First-principles data

CuNi3FeLa (P-6m2, #187) by r²SCAN => energy above the convex hull 53 meV per atom, cohesive energy (E_coh) 4.56 eV/atom, electronic density of states at the Fermi level N(E_F) 0.62 per eV per atom, unenhanced Sommerfeld coefficient γ 8.76 mJ/(mol K²), ρ 8.20 g cm⁻³
GaIr2SrSi (P4/nmm, #129) by r²SCAN => energy above the convex hull 4 meV per atom, cohesive energy (E_coh) 5.54 eV/atom, electronic density of states at the Fermi level N(E_F) 0.34 per eV per atom, unenhanced Sommerfeld coefficient γ 3.95 mJ/(mol K²), ρ 10.48 g cm⁻³, heat of formation with spin-orbit effects included -0.804 eV/atom